Calculated properties

When tetragonal Sn$_{2}$GeSi in I$\bar{4}$2d, no. 122 is calculated with r2SCAN shifted to the HSE06 gap, the calculated offset of the absorption onset above the band gap is 0.12 eV, the energy at which direct absorption first reaches 10 per micrometre is 1.74 eV, the coefficient of direct absorption for 589 nm light is 44 per μm and the ideal solar conversion efficiency of a 0.5 micron thick PV cell without phonon-assisted absorption is 16.7 %. We ran r2SCAN shifted to the HSE06 gap with spin–orbit coupling on rhombohedral Cs$_{3}$NbPoS$_{3}$ in R3m, no. 160 and found that its calculated offset of the absorption onset above the band gap is 0.09 eV, its energy at which direct absorption first reaches 10 per micrometre is 2.73 eV, its coefficient of direct absorption for 589 nm light is 0.00 per μm and its ideal solar conversion efficiency of a 0.5 micron thick PV cell without phonon-assisted absorption is 11.5 %. We ran r2SCAN+rVV10 shifted to the HSE06 gap on hexagonal BaSrAs$_{2}$ (barium strontium arsenide) in P$\bar{6}$2m, no. 189 and found that its calculated offset of the absorption onset above the band gap is 0.78 eV, its energy at which direct absorption first reaches 10 per micrometre is 2.13 eV, its coefficient of direct absorption for 589 nm light is 9.0 per μm and its ideal solar conversion efficiency of a 0.5 micron thick PV cell without phonon-assisted absorption is 14.6 %. We ran r2SCAN shifted to the HSE06 gap on triclinic Sr$_{2}$InReN$_{4}$ (strontium indium rhenium nitride) in P$\bar{1}$, no. 2 and found that its calculated offset of the absorption onset above the band gap is 0.32 eV, its energy at which direct absorption first reaches 10 per micrometre is 2.63 eV, its coefficient of direct absorption for 589 nm light is 0.00 per μm and its ideal solar conversion efficiency of a 0.5 micron thick PV cell without phonon-assisted absorption is 12.0 %. When Ba5Co5O13Cl in C2/m is calculated with r2SCAN+U shifted to the HSE06 gap, the calculated offset of the absorption onset above the band gap is 0.63 eV, the energy at which direct absorption first reaches 10 per micrometre is 2.77 eV, the coefficient of direct absorption for 589 nm light is 2.0 per μm and the ideal solar conversion efficiency of a 0.5 micron thick PV cell without phonon-assisted absorption is 12.9 %. We ran r2SCAN shifted to the HSE06 gap on monoclinic Cs$_{2}$Cd$_{2}$O$_{3}$ (cesium cadmium oxide) in P2$_{1}$/c, no. 14 and found that its calculated offset of the absorption onset above the band gap is 0.08 eV, its energy at which direct absorption first reaches 10 per micrometre is 3.23 eV, its coefficient of direct absorption for 589 nm light is 0.00 per μm and its ideal solar conversion efficiency of a 0.5 micron thick PV cell without phonon-assisted absorption is 18.2 %. When triclinic SrMo$_{2}$(PO$_{4}$)$_{3}$ in P$\bar{1}$, no. 2 is calculated with r2SCAN+U shifted to the HSE06 gap, the calculated offset of the absorption onset above the band gap is 0.04 eV, the energy at which direct absorption first reaches 10 per micrometre is 3.70 eV, the coefficient of direct absorption for 589 nm light is 0.50 per μm and the ideal solar conversion efficiency of a 0.5 micron thick PV cell without phonon-assisted absorption is 15.2 %. When rhombohedral KLaTeS in R3m, no. 160 is calculated with r2SCAN+rVV10 shifted to the HSE06 gap, the calculated offset of the absorption onset above the band gap is 0.56 eV, the energy at which direct absorption first reaches 10 per micrometre is 3.02 eV, the coefficient of direct absorption for 589 nm light is 0.00 per μm and the ideal solar conversion efficiency of a 0.5 micron thick PV cell without phonon-assisted absorption is 4.5 %. We ran r2SCAN shifted to the HSE06 gap on Zr2Pt2InSb in I-42d and found that its calculated offset of the absorption onset above the band gap is 0.21 eV, its energy at which direct absorption first reaches 10 per micrometre is 2.02 eV, its coefficient of direct absorption for 589 nm light is 13 per μm and its ideal solar conversion efficiency of a 0.5 micron thick PV cell without phonon-assisted absorption is 26.6 %. We ran r2SCAN+rVV10 shifted to the HSE06 gap on triclinic AgBiP$_{2}$S$_{6}$ in P$\bar{1}$, no. 2 and found that its calculated offset of the absorption onset above the band gap is 0.63 eV, its energy at which direct absorption first reaches 10 per micrometre is 3.13 eV, its coefficient of direct absorption for 589 nm light is 0.00 per μm and its ideal solar conversion efficiency of a 0.5 micron thick PV cell without phonon-assisted absorption is 9.4 %. We ran r2SCAN+rVV10 shifted to the HSE06 gap on Cu3P2Se8 in P-3m1 and found that its calculated offset of the absorption onset above the band gap is 0.05 eV, its energy at which direct absorption first reaches 10 per micrometre is 1.09 eV, its coefficient of direct absorption for 589 nm light is 24 per μm and its ideal solar conversion efficiency of a 0.5 micron thick PV cell without phonon-assisted absorption is 29.7 %. When monoclinic C$_{7}$H$_{7}$MnN$_{7}$O in Cc, no. 9 is calculated with r2SCAN+rVV10 shifted to the HSE06 gap, the calculated offset of the absorption onset above the band gap is 0.07 eV, the energy at which direct absorption first reaches 10 per micrometre is 4.32 eV, the coefficient of direct absorption for 589 nm light is 0.00 per μm and the ideal solar conversion efficiency of a 0.5 micron thick PV cell without phonon-assisted absorption is 8.0 %.